First-principles data

| Formula | Space group | Functional | Result |
|---|---|---|---|
| Ni2B | I4/mcm | r²SCAN | conventional cell volume (12 atoms) 102.2 Å³; volume per atom 8.520 Å³ |
| RhSSn | P21/c, #14 | GGA-PBE | conventional cell volume 229.6 Å³; number of atoms in the cell 12; volume per atom 19.13 Å³ |
| Cs3KLi2O8P2 | P21/m, #11 | r²SCAN | conventional cell volume 561.6 Å³; number of formula units Z 2; volume per atom 17.55 Å³ |
| C2MgN4Sn | R-3m, #166 | GGA-PBEsol | conventional cell volume (hexagonal axes) 316.3 Å³; number of formula units Z 3 |
| CdSTe2Zn2 | C222, #21 | GGA-PBEsol | conventional cell volume (Z = 2) 287.4 Å³; volume per atom 23.95 Å³ |
| tetragonal davemaoite (CaO3Si) | - | r²SCAN | conventional cell volume 182.2 Å³; number of formula units Z 4 |
| GeH2K2S4Zn | P-1, #2 | r²SCAN | conventional cell volume (20 atoms) 445.8 Å³; volume per atom 22.29 Å³ |
| B2PSb | Pmc21, #26 | r²SCAN | conventional cell volume (Z = 2) 116.7 Å³ |
| NbPSeTe3 | Cmmm, #65 | r2SCAN+rVV10 | conventional cell volume (24 atoms) 590.4 Å³; volume per atom 24.60 Å³ |
| Zn2GaAl | Pmma | r²SCAN | conventional cell volume 123.3 Å³; number of formula units Z 2 |
| Al3Ca3O14Si2Ta | P321, #150 | HSE | conventional cell volume 274.5 Å³; number of atoms in the cell 23 |
| 3C-CSi | - | RPBE | conventional cell volume 85.68 Å³; number of formula units Z 4 |